DFT results

| formula | space group | method | remark | net magnetization [μB per atom] |
|---|---|---|---|---|
| CsCl-type ThSe | - | r²SCAN+rVV10 | - | 0.0 |
| NaAu | No. 221 | r2SCAN | - | 0.0 |
| KNi4Se4 | No. 65 | r²SCAN+rVV10 | the magnetic order is undecided | 0.0 |
| LiCePd6 | No. 225 | r2SCAN | - | 0.0 |
| AgBiOSe | No. 129 | HSE06+D3 | - | 0.0 |
| CsCuF3 | No. 140 | r²SCAN+rVV10 | - | 0.0 |
| NdPt2O4 | No. 131 | r²SCAN+rVV10 | 4f moments left out | 0.0 |
| Tl2AuNbO4 | No. 123 | r²SCAN+rVV10 | - | 0.0 |